Simulation summary

CaICl [Pnma, orthorhombic] by r2SCAN+rVV10 -> density 4.00 g/cm³, cohesive energy 3.94 eV/atom
CsGa27Ge25Te26 [P3, trigonal] by r2SCAN+rVV10 -> density 4.77 g/cm³, energy above competing phases 22 meV/atom, cohesive energy 3.43 eV/atom
Li2WO4 [Pnma, orthorhombic] by r²SCAN -> density 5.25 g/cm³, energy above competing phases 82 meV/atom, cohesive energy 5.55 eV/atom
LiPdS [P4/nmm, tetragonal] by r²SCAN -> density 5.10 g/cm³, cohesive energy 3.48 eV/atom, states at Fermi level 0.555 per eV per atom
CaAuSb [F-43m, cubic] by PBEsol -> density 7.906 g/cm³, mean distance to the nearest neighbour 2.903 Å, lattice constant a 6.705 Å, mean distance from the Sb site to its 4 nearest neighbours 2.903 Å
CsMg4P3 [P4/mmm] by r2SCAN+rVV10 -> density 2.71 g/cm³, energy above competing phases -2 meV/atom, cohesive energy 3.16 eV/atom
LiBa3CoVO8 [P3m1, trigonal] by r²SCAN -> density 5.13 g/cm³, energy above competing phases 23 meV/atom, cohesive energy 5.43 eV/atom
KLuS2 [R-3m] by r2SCAN+rVV10 -> density 4.74 g/cm³, energy above competing phases -198 meV/atom, cohesive energy 5.06 eV/atom
Bi3S4 [P2_1/m, monoclinic] by r²SCAN -> density 6.42 g/cm³, energy above competing phases 115 meV/atom, cohesive energy 2.96 eV/atom, states at Fermi level 0.27 per eV per atom
ZrIrBe [P-62m, hexagonal] by r²SCAN -> density 11.22 g/cm³, cohesive energy 6.38 eV/atom, states at Fermi level 0.45 per eV per atom
LiCa2Tl [Fm-3m, cubic] by r²SCAN -> density 4.26 g/cm³, energy above competing phases -24 meV/atom, states at Fermi level 0.49 per eV per atom
Ge2C8F7 [P1], no spin by r2SCAN+rVV10 -> density 3.15 g/cm³, cohesive energy 5.71 eV/atom, states at Fermi level 0.331 per eV per atom
CsPbBi [Imm2, orthorhombic] by r2SCAN+rVV10 -> density 7.26 g/cm³, cohesive energy 2.56 eV/atom
MgMn3Ni4 [Im-3m, cubic] by r²SCAN -> density 6.99 g/cm³, cohesive energy 4.00 eV/atom, states at Fermi level 0.364 per eV per atom
RbFe2F6 [Imma, orthorhombic] by r2SCAN+U -> density 3.67 g/cm³, energy above competing phases 3 meV/atom
Si2O3F2 [Fdd2] by PBE -> density 1.97 g/cm³, energy above competing phases -1 meV/atom, cohesive energy 5.89 eV/atom
HgBr2 [Cmc2_1, orthorhombic] by r2SCAN+D4 -> density 6.08 g/cm³, energy above competing phases -135 meV/atom; vs observed: density = 6.05 g/cm³ (298 K)
RbK2Pt4Tl3 [Cmmm, orthorhombic] by r²SCAN -> density 8.85 g/cm³, cohesive energy 3.30 eV/atom, states at Fermi level 0.28 per eV per atom
K2PtP2 [Cmcm, orthorhombic] by PBE -> density 4.36 g/cm³, energy above competing phases 210 meV/atom, cohesive energy 3.19 eV/atom, states at Fermi level 0.66 per eV per atom
Ti3Co7B2 [R-3m, rhombohedral] by PBE -> density 7.23 g/cm³, energy above competing phases 84 meV/atom, cohesive energy 5.69 eV/atom, states at Fermi level 0.72 per eV per atom
ClF [P2_1/c, monoclinic] by r2SCAN+rVV10 -> density 2.55 g/cm³, energy above competing phases 65 meV/atom, cohesive energy 1.59 eV/atom
Cu3Be2Zn [P4/mmm] by r²SCAN -> density 7.21 g/cm³, cohesive energy 3.57 eV/atom, states at Fermi level 0.239 per eV per atom
ZrCo3Si2 [P6/mmm, hexagonal] by r²SCAN -> density 7.14 g/cm³, cohesive energy 5.45 eV/atom, states at Fermi level 0.45 per eV per atom
YFe2B2 [I4/mmm, tetragonal] by PBEsol -> density 6.23 g/cm³, states at Fermi level 0.59 per eV per atom
Cs2ZrMo3O12 [R32, rhombohedral] by r²SCAN -> density 4.77 g/cm³, cohesive energy 5.70 eV/atom
CaMnSi [P4/nmm] by r2SCAN+rVV10 -> density 3.32 g/cm³, energy above competing phases -71 meV/atom, cohesive energy 4.03 eV/atom
RbWF7 [R3, rhombohedral] by r²SCAN -> density 4.31 g/cm³, cohesive energy 4.63 eV/atom
MnCrO4 [Cmcm, orthorhombic] by r²SCAN -> density 3.88 g/cm³, energy above competing phases 121 meV/atom, cohesive energy 4.99 eV/atom
Tl4AgInTe4 [I222, orthorhombic] by r2SCAN+rVV10 -> density 7.44 g/cm³, energy above competing phases 64 meV/atom, cohesive energy 2.83 eV/atom
CrRuO4 [P2_1/c, monoclinic] by r2SCAN+U -> density 5.86 g/cm³, states at Fermi level 0.15 per eV per atom
Ag2In2SiSe6 [Cc, monoclinic] by r2SCAN+rVV10 -> density 5.58 g/cm³, energy above competing phases -19 meV/atom, cohesive energy 3.49 eV/atom; vs observed: density = 5.5941 g/cm³ (monoclinic, calculated from X-ray cell)
KAg5Se [P-3, trigonal] by r2SCAN+rVV10 -> density 6.89 g/cm³, energy above competing phases 186 meV/atom, cohesive energy 2.94 eV/atom, states at Fermi level 0.17 per eV per atom